Calculated properties

Task: estimate the HSE result for SiS in Cmcm.
Answer: cell volume V (8 atoms) 203.8 Å³ and volume per atom 25.47 Å³

Task: estimate the SevenNet-0 (machine-learned potential) result for MoTa5 in No. 164.
Answer: unit cell volume 106.7 Å³, number of formula units Z 1 and volume per atom 17.78 Å³

Task: estimate the MACE-MPA-0+D3(BJ) (machine-learned potential) result for Al2GaIn2As5 in No. 8.
Answer: volume of the conventional unit cell 498.3 Å³, number of formula units Z 2 and volume per atom 24.91 Å³

Task: estimate the HSE result for Nd2O3 in P-3m1.
Answer: unit-cell volume 77.05 Å³ and number of formula units Z 1

Q: What does DFT-LDA give for LaYN2 in No. 123?
A: The volume of the conventional unit cell is 63.69 Å³ and the number of formula units Z is 1.

Q: What does MACE-MPA-0 (machine-learned potential) give for AuNa2PO4 in No. 121?
A: The cell volume V is 227.3 Å³ and the number of formula units Z is 2.

Task: estimate the DFT-LDA result for CaSr in No. 166.
Answer: cell volume V (hexagonal axes, 6 atoms) 257.6 Å³

Task: estimate the r²SCAN result for Cu2Cs3O5 in No. 12.
Answer: unit cell volume 946.0 Å³ and number of atoms in the cell 40

Q: What does GGA-PBEsol give for MoW2Si6 in No. 21?
A: The unit cell volume (18 atoms) is 239.9 Å³.

Task: estimate the CHGNet 0.3.0 (machine-learned potential) result for Ti3HfO8 in No. 25 (remark: doubtful: it relaxed to a cell whose proportions differ from the given one's by over 8%).
Answer: conventional cell volume (12 atoms) 168.1 Å³

Task: estimate the GGA-PBEsol result for Ba4AsCl5 in No. 71.
Answer: unit cell volume 701.1 Å³, number of formula units Z 2 and volume per atom 35.05 Å³

Q: What does HSE06+D3 give for BiScSb2Se6 in No. 8?
A: The volume of the unit cell is 545.1 Å³ and the number of formula units Z is 2.

Task: estimate the r2SCAN+rVV10 result for FeHfSi in No. 129.
Answer: unit-cell volume (6 atoms) 88.55 Å³

Q: What does r²SCAN give for HfHgAl in P2/m?
A: The cell volume (12 atoms) is 240.1 Å³.

Task: estimate the r²SCAN result for TaTiO4 in No. 109.
Answer: unit cell volume 271.4 Å³, number of formula units Z 4 and volume per atom 11.31 Å³

Q: What does r²SCAN give for Au2PdLa6N in No. 14?
A: The volume of the conventional unit cell (Z = 2) is 567.8 Å³ and the volume per atom is 28.39 Å³.

Q: What does r²SCAN give for ZnMg2AsClI2 in No. 6?
A: The volume of the conventional unit cell (Z = 1) is 225.7 Å³.

Task: estimate the DFT-LDA result for rock salt NaF.
Answer: unit cell volume (Z = 4) 91.28 Å³

Q: What does HSE give for Fe2P-type Pt2Ge?
A: The unit-cell volume is 137.6 Å³ and the number of formula units Z is 3.

Q: What does GFN1-xTB (tight binding) give for wurtzite GaP?
A: The cell volume is 90.16 Å³ and the number of formula units Z is 2.

Task: estimate the r²SCAN result for Ti2ZrTe in No. 63.
Answer: volume of the unit cell 318.7 Å³ and number of formula units Z 4

Task: estimate the GGA-PBEsol result for HgAu2SiS3Se in No. 8.
Answer: unit cell volume 354.9 Å³ and number of atoms in the cell 16

Task: estimate the GGA-PBEsol result for Ga2YLaO6 in No. 156.
Answer: cell volume (10 atoms) 122.0 Å³ and volume per atom 12.20 Å³

Q: What does vdW-DF-cx give for CsLi3Ta4O12 in Im-3?
A: The volume of the unit cell is 462.3 Å³, the number of formula units Z is 2 and the volume per atom is 11.56 Å³.

Q: What does r²SCAN give for Y3Mg3Ag2 in P-62m?
A: The volume of the conventional unit cell (8 atoms) is 204.0 Å³.

Q: What does HSE12 give for Sn2Ir in No. 140?
A: The cell volume (Z = 4) is 233.2 Å³.

Task: estimate the r2SCAN+rVV10 result for Pd3NbSe4 in No. 215.
Answer: unit-cell volume (Z = 1) 194.6 Å³

Task: estimate the r2SCAN+rVV10 result for Bi2ZnCa2 in No. 36.
Answer: unit cell volume 582.8 Å³ and number of formula units Z 4

Q: What does r²SCAN give for TiCdO3 in No. 140?
A: The unit-cell volume is 222.7 Å³, the number of formula units Z is 4 and the volume per atom is 11.14 Å³.

Task: estimate the r²SCAN result for Zn3Ba2Si in No. 69.
Answer: unit cell volume (Z = 8) 1331 Å³

Q: What does r²SCAN give for CrV2Ti in No. 123?
A: The volume of the conventional unit cell is 54.66 Å³ and the number of formula units Z is 1.

Q: What does r2SCAN+rVV10 give for PaKRbCl6 in No. 163?
A: The volume of the unit cell is 634.9 Å³ and the number of atoms in the cell is 18.